Simulation summary

Hg2ZnSe3 (Cc), interstitial F by r2SCAN+rVV10 → binding energy E<sub>b</sub> of one inserted F atom 1.70 eV, V(host + one F atom) − V(host) 2.0 Å^3, ΔM<sub>tot</sub> of the cell on adding one F atom 0.00 μB